With MACE-MPA-0+D3(BJ) (machine-learned potential), we obtain for Hg2Zn2STe3 in P3m1 a unit cell volume of 236.6 Å³ and a number of atoms in the cell of 8.
Calculations on tin manganese oxide (SnMnO4) in P21/c with PBEsol yield a volume of the unit cell of 127.2 Å³, a number of formula units Z of 2 and a volume per atom of 10.60 Å³.
Calculations on AuIn2 in Fm-3m with r²SCAN yield a unit cell volume of 283.0 Å³ and a number of formula units Z of 4.
Calculations on Ti3Rh2Pd intermetallic in P4/mmm with r2SCAN+rVV10 yield a conventional cell volume of 89.15 Å³, a number of atoms in the cell of 6 and a volume per atom of 14.86 Å³.
Calculations on CaB2C2 in I4/mcm with r²SCAN yield a unit cell volume (20 atoms) of 210.8 Å³.
Calculations on SnGeSi10 in P3m1 with PBEsol yield a unit cell volume (12 atoms) of 255.3 Å³ and a volume per atom of 21.28 Å³.
Calculations on CaPd6Sn intermetallic in P-6m2 with r²SCAN yield a unit cell volume (Z = 1) of 132.0 Å³.
With PBE, we obtain for lanthanum rhodium silicide (LaRhSi) in P4/nmm a volume of the unit cell of 128.7 Å³ and a number of atoms in the cell of 6.
With LDA, we obtain for RbBaCO3F in P-6m2 a unit cell volume (7 atoms) of 124.2 Å³.
With r²SCAN, we obtain for rubidium calcium oxide (Rb22Ca5O16) in Pm a cell volume V (43 atoms) of 1003 Å³.
With r2SCAN+rVV10, we obtain for Ba4Au2Bi5 in P2/m a volume of the conventional unit cell of 388.4 Å³ and a number of formula units Z of 1.
With PBEsol, we obtain for Al3GaSb2Bi2 in Fmm2 a unit cell volume (32 atoms) of 973.7 Å³ and a volume per atom of 30.43 Å³.